## B4TeO8 (No. 15)
DFT-r2SCAN results
elastic stiffness C11: 303 GPa
elastic stiffness C12: 57.9 GPa
elastic stiffness C13: 84.1 GPa
elastic stiffness C22: 359 GPa
elastic stiffness C23: 43.7 GPa
elastic stiffness C33: 237 GPa

## Sc3Mg2Pd2 (C2/m)
DFT-r2SCAN results
elastic stiffness C11: 99.0 GPa
elastic stiffness C12: 56.4 GPa
elastic stiffness C13: 53.1 GPa
elastic stiffness C22: 89.6 GPa
elastic stiffness C23: 44.6 GPa
elastic stiffness C33: 111 GPa

## La4SnTe3 (No. 139)
r²SCAN+rVV10 results
elastic stiffness C11: 148 GPa
elastic stiffness C12: 12.9 GPa
elastic stiffness C13: 13.0 GPa
elastic stiffness C33: 145 GPa
elastic stiffness C44: 16.5 GPa
elastic stiffness C66: 17.6 GPa

## TlZn(SO4)Cl (P21/c)
DFT-r2SCAN results
elastic stiffness C46: -3.7 GPa

## Sr3Cr2TiO9 (No. 5)
r²SCAN+U results
elastic stiffness C11: 354 GPa
elastic stiffness C12: 107 GPa
elastic stiffness C13: 103 GPa
elastic stiffness C22: 345 GPa
elastic stiffness C23: 102 GPa
elastic stiffness C33: 354 GPa

## La4BiAsS2 (P2/m)
r²SCAN+rVV10 results
elastic stiffness C11: 120 GPa
elastic stiffness C12: 38.5 GPa
elastic stiffness C13: 53.6 GPa
elastic stiffness C22: 124 GPa
elastic stiffness C23: 54.7 GPa
elastic stiffness C33: 108 GPa

## Nb3Mo5 (No. 44)
DFT-r2SCAN results
elastic stiffness C11: 428 GPa
elastic stiffness C12: 142 GPa
elastic stiffness C13: 138 GPa
elastic stiffness C22: 359 GPa
elastic stiffness C23: 205 GPa
elastic stiffness C33: 361 GPa

## Ti4NbIr (No. 12)
DFT-r2SCAN results
elastic stiffness C11: 254 GPa
elastic stiffness C12: 123 GPa
elastic stiffness C13: 102 GPa
elastic stiffness C22: 231 GPa
elastic stiffness C23: 118 GPa
elastic stiffness C33: 230 GPa

## Ba2(CN2)BrCl (No. 8)
r²SCAN+rVV10 results
elastic stiffness C46: 0.7 GPa

## Ba2Mg (I4/mmm)
DFT-r2SCAN results
elastic stiffness C11: 22.1 GPa
elastic stiffness C12: 6.8 GPa
elastic stiffness C13: 8.3 GPa
elastic stiffness C33: 17.1 GPa
elastic stiffness C44: 9.1 GPa
elastic stiffness C66: 12.2 GPa

## La5Sn2Si (Pbam)
DFT-r2SCAN results
elastic stiffness C44: 34.3 GPa
elastic stiffness C55: 34.1 GPa
elastic stiffness C66: 23.3 GPa

## NiSi3P4 (No. 121)
DFT-r2SCAN results
elastic stiffness C11: 183 GPa
elastic stiffness C12: 81.2 GPa
elastic stiffness C13: 82.2 GPa
elastic stiffness C33: 186 GPa
elastic stiffness C44: 87.9 GPa
elastic stiffness C66: 87.0 GPa